DFT results

1. In2B2AsP3 in Pm, monoclinic: r2SCAN-L volume of the conventional unit cell 147.7 Å³, number of atoms in the cell 8
2. Ba2TiSnO6 in Fm-3m, cubic: WC volume of the unit cell (40 atoms) 538.3 Å³, volume per atom 13.46 Å³
3. Fe4CoPd2Ni in I4/mmm: DFT-LDA unit cell volume (Z = 2) 185.2 Å³
4. CuAlSeTe in I212121, orthorhombic: SCAN+rVV10 unit-cell volume 384.4 Å³, number of atoms in the cell 16
5. NaLiCdSiSe4 in Pc, monoclinic: HSE06+D3 unit cell volume 394.9 Å³, number of formula units Z 2
6. TiAg in P4/mmm, tetragonal: DFT (PBEsol) volume of the conventional unit cell 32.53 Å³, number of formula units Z 1, volume per atom 16.27 Å³
7. C10H12P2O4 in P-1, triclinic: rVV10 volume of the conventional unit cell 292.0 Å³, number of atoms in the cell 28
8. Li2Zn2O3 in C2/m: DFT (r2SCAN) unit cell volume (Z = 2) 165.2 Å³, volume per atom 11.80 Å³
9. AuAgIn3 in C2: DFT (PBEsol) unit cell volume (20 atoms) 442.3 Å³
10. BaSr3Ti4O12 in P4/mmm: r2SCAN+U unit cell volume (20 atoms) 243.2 Å³, volume per atom 12.16 Å³
11. CsK(OH)I in P21/m: r2SCAN+rVV10 unit-cell volume 291.8 Å³, number of atoms in the cell 10
12. Mo2SSe3 in P3m1, trigonal: GFN1-xTB (tight binding) (remark: doubtful: it relaxed to a cell whose proportions differ from the given one's by over 8%) unit cell volume 117.6 Å³, number of formula units Z 1
13. Nb6V in C2/m: PET-OMat-S (machine-learned potential) volume of the unit cell 247.3 Å³, number of atoms in the cell 14
14. TaGa3 in Fmmm: DFT (r2SCAN) cell volume V (16 atoms) 248.9 Å³
15. GaAl3As3Sb in Cm, monoclinic: DFT (PBEsol) unit cell volume 387.6 Å³, number of formula units Z 2
16. Al2AsBi in P3m1, trigonal: MACE-MPA-0 (machine-learned potential) cell volume 111.7 Å³, number of atoms in the cell 4
17. AuVCl6 in P-1, triclinic: r2SCAN+U+rVV10 conventional cell volume 869.4 Å³, number of formula units Z 4
18. Pb2Bi2Se5 in P-3m1: rev-vdW-DF2 conventional cell volume (Z = 1) 262.1 Å³
19. C2H6N4Se2 in P21/c, monoclinic: rVV10 unit cell volume (28 atoms) 318.4 Å³, volume per atom 11.37 Å³
20. KGaSi in P-6m2: DFT (PBEsol) unit-cell volume (Z = 1) 79.54 Å³
21. Ti4GaPb in P-6m2, hexagonal: DFT (r2SCAN) unit-cell volume (Z = 1) 105.2 Å³
22. Ni7Ru in Im-3m: SevenNet-l3i5 (machine-learned potential) volume of the unit cell 178.9 Å³, number of formula units Z 2
23. CaZnGaSi5As2 in P-3m1, trigonal: DFT (r2SCAN) unit cell volume (40 atoms) 838.4 Å³, volume per atom 20.96 Å³
24. Sc4COCl4 in P2/m, monoclinic: PBE+D3(BJ) conventional cell volume (10 atoms) 173.0 Å³